DFT results

Crystal; Symmetry; System; Theory; Remark; Result; measured
Ra2CuAmO6; I4/mmm; -; r2SCAN+U; -; magnetization M 0.00 μB per atom; -
MgIn3Sn2; Cmmm; Sn-119 Mossbauer data; r²SCAN; -; "Sn isomer shift δ (vs. CaSnO3 or SnO2) 2.78 mm/s; ΔEQ(Sn) 0.36 mm/s; main component Vzz of the EFG tensor at Sn -4.34 ×10²¹ V/m²; η of the EFG at Sn 0.30"; -
YZrPd2; Amm2; -; r2SCAN+SOC; -; computed band gap 0.00 eV; -
BiIrBr6; C2; -; r2SCAN+rVV10; -; heat of formation -0.57 eV atom⁻¹; -
CuIn8(PF6)7F6; P1; -; r²SCAN; -; magnetization M 0.00 μB per atom; -
Rb3Li2F5; I4/mmm; -; r²SCAN; -; "E_hull 11 meV/atom; cohesive energy 3.96 eV atom⁻¹; crystal density 3.77 g/cm^3"; -
BaCaMgAsP; Cmc2_1; negative charge carriers (e⁻); HSE06 with spin–orbit coupling; -; "thermoelectric power at 900 K and a carrier density of 1e+18 cm⁻³ -548 μV/K; thermoelectric power at 900 K and a carrier density of 1e+19 cm⁻³ -352 μV/K; thermoelectric power at 900 K and a carrier density of 1e+20 cm⁻³ -174 μV/K; thermoelectric power at 900 K and a carrier density of 1e+21 cm⁻³ -81 μV/K"; -
K2NiF4-type Ca2GeO4; -; -; r²SCAN; -; "E_hull 99 meV/atom; cohesive energy 5.48 eV atom⁻¹; crystal density 4.42 g/cm^3"; density = 4.42 g/cm³ (K2NiF4 type, 298 K, X-ray density, X-ray powder diffraction)
MnNi5; P-6m2; -; PBEsol; -; lowest zone-center optical phonon frequency (negative if imaginary) 72.15 cm-1; -
La3RhZn2; P4/mmm; -; r²SCAN; -; "electronic density of states near the Fermi level (within about 0.4 eV) 0.809 states/eV per atom; max. Γ phonon freq. (computed cell) 128.3 cm-1"; -
SrMoWS6; C2/m; -; PBEsol; doubtful; hole conductivity effective mass (directional harmonic mean) 0.655 m_0; -
BeHg2SSe2; Cmc21; -; r²SCAN; -; average volume per atom 23.4 Å3/atom; -
SrCa2Ti2O7; I4/mmm; -; r²SCAN; -; "main component Vzz of the EFG tensor at Sr 2.15 ×10²¹ V/m²; η of the EFG at Sr 0.00; Sr quadrupolar coupling magnitude 15.8 MHz; highest Sr NQR frequency 2.64 MHz; main component Vzz of the EFG tensor at Ca -3.85 ×10²¹ V/m²; η of the EFG at Ca 0.00"; -
K3U3VSe8; R-3m; -; r2SCAN+rVV10; -; "free-carrier plasma frequency 1.29 eV; square root of the mean-square Fermi velocity 2.76 ×10⁵ m/s; resistivity–mean free path product (ρλ) 83.9 ×10⁻¹⁶ Ω m²; minimum plasma frequency 0.03 eV; max. plasma freq. 1.58 eV; resistivity–mean free path product along the best axis 55.9 ×10⁻¹⁶ Ω m²"; -
Y2ZnTe; R-3m; -; r2SCAN+rVV10; -; "ε2 at 3 eV excluding the intraband (Drude) term 8.0; ε2 at 5 eV excluding the intraband (Drude) term 7.2"; -
Ni2TiGe; P63/mmc; -; r²SCAN; -; "ε2 at 0.5 eV excluding the intraband (Drude) term 7.1; ε2 at 0.75 eV excluding the intraband (Drude) term 16; ε2 at 1 eV excluding the intraband (Drude) term 40; ε2 at 1.25 eV excluding the intraband (Drude) term 23; ε2 at 1.5 eV excluding the intraband (Drude) term 19; ε2 at 2 eV excluding the intraband (Drude) term 24"; -
Ti2Fe3Ge; P6_3/mmc; -; r²SCAN; -; "ε2 at 0.5 eV excluding the intraband (Drude) term 71; ε2 at 0.75 eV excluding the intraband (Drude) term 57; ε2 at 1 eV excluding the intraband (Drude) term 47; ε2 at 1.25 eV excluding the intraband (Drude) term 38; ε2 at 1.5 eV excluding the intraband (Drude) term 33; ε2 at 2 eV excluding the intraband (Drude) term 26"; -
C54 RuAl2; -; -; r²SCAN; -; "Ru 4d PDOS per atom integrated over occupied states 7.6; occupied Ru 4d band center relative to the valence band maximum -2.96 eV; Al 3p PDOS per atom integrated over occupied states 2.1; occupied Al 3p band center relative to the valence band maximum -4.50 eV"; -
ordered Sr0.5Ca0.5Au2; Immm; -; r²SCAN; -; heat of formation -0.76 eV atom⁻¹; -
hexagonal MnPtGa; P63/mmc; -; optB88-vdW; -; heat of formation -0.41 eV atom⁻¹; -
TiAuAl; P-62m; -; MS-PBEl; -; average volume per atom 16.6 Å3/atom; -
Rh4Pt5(301) surface; I4/mmm; -; r²SCAN; -; surface energy per unit area 1.87 J m⁻²; -
KNaCu2Br4; I222; -; PBEsol; -; "hole conductivity effective mass (directional harmonic mean) 1.092 m_0; isotropic shear modulus μ (Hill approximation) 4.21 GPa; Young's modulus (Voigt–Reuss–Hill average) 11.27 GPa; Poisson's ratio (Voigt–Reuss–Hill average) 0.338; longitudinal sound velocity vl (polycrystalline) 2.152 km/s"; -
CSi3; P2/m; -; PBEsol; -; lowest zone-center optical phonon frequency (negative if imaginary) 111.3 cm-1; -